We ran MACE-MPA-0 (machine-learned potential) on Ba₂PbPdO₄ (I4/mmm) and found that its unit cell volume is 291.0 Å³, its number of formula units Z is 2 and its volume per atom is 18.19 Å³.
We ran SCAN+rVV10 on RuAg₂O₂F₄ (C2/m) and found that its volume of the unit cell is 244.2 Å³, its number of formula units Z is 2 and its volume per atom is 13.57 Å³.
When Cr5Al (Cmmm) is calculated with r²SCAN, the volume of the unit cell is 159.7 Å³, the number of atoms in the cell is 12 and the volume per atom is 13.31 Å³.
When ZrNbAs (I4/mmm) is calculated with r²SCAN, the unit cell volume (Z = 4) is 221.4 Å³ and the volume per atom is 18.45 Å³.
We ran r²SCAN on Ag2GaAlSe4 (I-4) and found that its conventional cell volume is 395.9 Å³ and its number of atoms in the cell is 16.
When Zr₂Ni₃Pd₃ (P3m1) is calculated with r²SCAN, the unit-cell volume (16 atoms) is 232.2 Å³.
When VCu (P2₁/m) is calculated with HSE, the volume of the conventional unit cell is 49.57 Å³ and the number of atoms in the cell is 4.
When Mg₅Se₂Te₃ (R3̄m) is calculated with GGA-PBE (remark: doubtful: the cell isn't fully relaxed), the volume of the unit cell (hexagonal axes) is 749.3 Å³ and the number of atoms in the cell is 30.
We ran r2SCAN+D4 on Ga₄Se₃S (P6₃mc) and found that its conventional cell volume is 382.2 Å³ and its number of atoms in the cell is 16.
We ran r²SCAN on BaInAlSi (P21/c) and found that its unit cell volume (Z = 8) is 869.8 Å³ and its volume per atom is 27.18 Å³.
When CuCd₂AlS₄ (I4̄) is calculated with GGA-PBEsol (remark: doubtful: two programs disagree under PBEsol), the unit cell volume (16 atoms) is 338.6 Å³.
When NbAs₂ (I4/mmm) is calculated with PBE+D3(BJ), the unit cell volume is 97.37 Å³ and the number of formula units Z is 2.